Simulation summary

silicon hafnium aluminum oxide glass (Hf/(Si+Hf+Al) = 0.36, Al/(Si+Hf+Al) = 0.27) / r²SCAN+rVV10 (remark: a learned potential made the glass) / mass density: 5.103 g/cm³ / elastic modulus: 100.795 GPa / average coordination number of the cations: 4.827 / bond length (mean): 1.883 angstrom / formation energy: -3.277 eV/atom
α-WO₃ (P4/nmm), +1.5% shear strain between [001] and [100] / GAM / E_strained − E_unstrained: 0.386 meV atom⁻¹ / shear stress: 0.621 GPa
VAs₂O₇ (P2₁), at 300 K / r²SCAN+U / a-axis lattice thermal conductivity of a single 100 nm grain: 2.9 W/m-K / κL along b in a single 100 nm grain: 2.0 W/m-K / κL ∥ c (within one 100 nm grain): 2.2 W/m-K
NaCl-type GaN, at 300 K / r2SCAN / κL: 11 W/m-K / lattice thermal conductivity κl in the absence of isotopic disorder: 11 W/m-K / κph with boundary scattering for 100 nm grains: 7.1 W/m-K / lattice thermal diffusivity: 3.1 mm²/s / CV: 3.51 MJ/(m³ K) / heat-capacity-weighted anharmonic linewidth (% of frequency): 5.9 [measured: GaN (P63mc): thermal conductivity = 2.3 W/(cm K) (bulk)]
lithium mercury bismuth fluoride LiHgBiF₆ (P3) / SevenNet-l3i5 (machine-learned potential) / min. optical phonon freq. at Γ (imag. as negative): 44.08 1/cm
ordered Ga₀.₂Al₀.₈N (I4̄), +1% uniaxial strain along [110] / G0W0+BSE / RI at 589 nm (incl. excitons): 2.254
intermetallic CoPd₃ (P4/mmm), +2% biaxial strain in the (001) plane, other dimensions held / LDA / calculated VBM–CBM gap: 0.0 eV
intermetallic Sr₂CaGa₂ (R3̄m) / r2SCAN / shortest Ga–Ga distance: 2.51 angstrom / first-neighbor distance r(Sr–Ga): 3.20 angstrom / first-neighbor distance r(Ca–Ga): 3.58 angstrom
yttrium tantalum silicide YTaSi (I4/mmm) / r2SCAN / partial DOS of Y 4d states at EF per eV and Y atom: 0.56 / partial DOS of Ta 5d states at EF per eV and Ta atom: 0.73 / partial DOS of Si 3p states at EF per eV and Si atom: 0.23
stranskiite (CuZn₂(AsO₄)₂) / r2SCAN / a-axis electron effective mass: 6.5 m0
copper gallium chromium sulfide CuGaCr₄S₈ (F4̄3m) / r2SCAN / magnetic moment per atom: 0.0 Bohr magnetons per atom
HfTi2C2N (P3m1), (11-20) surface, 4.7 Å film / r2SCAN / surface energy γ: 3.7 J/m²
intermetallic Ba₂In₁₅Sn₂ (R3̄m) / r2SCAN / occupation n_5s per Sn atom: 1.7 / EF-referenced center of mass of the occupied Sn 5s partial DOS: -6.30 eV / occupation n_5p per Sn atom: 2.3 / EF-referenced center of mass of the occupied Sn 5p partial DOS: -2.89 eV
CuScS2 (P3m1), at 300 K / r2SCAN / phonon thermal conductivity along the a axis: 4.8 W/m-K / κL along b: 4.8 W/m-K / κ_lat (c axis): 3.6 W/m-K
Mo2Zn2Al7 (C2/m) / r2SCAN / ρλ along the worst axis: 35.9 ×10⁻¹⁶ Ω m²
TiTaIrPtGe₂ (R3m) / Boltzmann equation in r²SCAN / ratio of coherence conductivity κc to total lattice thermal conductivity κL at 300 K (BTE with the r2SCAN functional): 0.34 % / max-to-min anisotropy ratio of the phonon thermal conductivity at 300 K from r²SCAN BTE calculations: 1.14 / lattice thermal conductivity along the least conductive direction at 300 K (BTE, r2SCAN): 20.34 W/m-K / mean fractional phonon linewidth at T = 300 K from r²SCAN Boltzmann transport calculations: 0.30 % / r²SCAN-calculated mean κph at 300 K: 22.2 W/m-K
potassium indium selenide KInSe (Cmcm) / HSE06 / calculated minimum vertical gap between the valence and conduction bands: 0.64 eV / calculated Eg^SOC: 0.58 eV
strontium hafnium titanium oxide Sr₄Hf₃TiO₁₂ (P1̄) / HSE06 / calculated VBM–CBM gap: 4.3 eV
C49 TiSi2 (Cmcm), (151) surface / r²SCAN+rVV10 / work function Φ: 4.4 eV [measured: TiSi2 (Fddd): work function = 3.95 eV]
C₁₀H₁₆BrN₂S₄Sb (P1̄) / r²SCAN+rVV10 / convex hull distance ΔE_hull: 136 meV atom⁻¹ / cohesive energy (E_coh): 4.27 eV/atom / ρ: 2.11 g/cm³ / heat of formation with spin-orbit effects included: -0.134 eV/atom
intermetallic WPd₂Ag (P4/mmm) / r2SCAN / partial DOS of W 5d states at EF per eV and W atom: 0.87 / partial DOS of Pd 4d states at EF per eV and Pd atom: 0.24 / partial DOS of Ag 4d states at EF per eV and Ag atom: 0.066
intermetallic Co₂Ni (P3̄m1) / r2SCAN / μ_0M_s: 1.57 T / DOS spin polarization at EF: -68 %
GeO (P2₁2₁2₁) / r2SCAN / high-frequency edge of the phonon DOS: 684 1/cm / highest longitudinal-optic mode frequency at the Brillouin zone centre: 663 1/cm / mean phonon frequency: 289 1/cm / Debye characteristic temperature from the first moment of the phonon spectrum: 555 K / largest gap in the phonon spectrum: 7 1/cm / ZPVE: 53.8 meV atom⁻¹
intermetallic HfMoGa (Imma) / HSE06 / atomic volume: 17 Å3/atom